LiYSeS in R3m was studied in r²SCAN, where its rms displacement at 298 K (Li, c) equals 0.179 Å, its rms displacement at 298 K (Li, perpendicular to c) equals 0.211 Å, its rms displacement at 298 K (Y, c) equals 0.107 Å, its rms displacement at 298 K (Y, perpendicular to c) equals 0.084 Å, its rms displacement at 298 K (Se, c) equals 0.095 Å and its rms displacement at 298 K (Se, perpendicular to c) equals 0.092 Å.

SrCoN in Cmcm was studied in HSE, where its mean altermagnetic splitting in HSE06 equals 0.020 eV.

Within r²SCAN, ZrCo₅Si₃ in P6₃/m is found to have a mean Bader charge (Zr) of 1.75 e, a mean Bader charge (Co) of -0.47 e and a mean Bader charge (Si) of 0.20 e.

V4O7F5 in P1 was studied in r2SCAN+U, where its elastic constant (C24) equals 17.8 GPa, its elastic constant (C25) equals -3.4 GPa, its elastic constant (C26) equals -0.2 GPa, its elastic constant (C34) equals 10.5 GPa, its elastic constant (C35) equals -0.7 GPa and its elastic constant (C36) equals -2.0 GPa.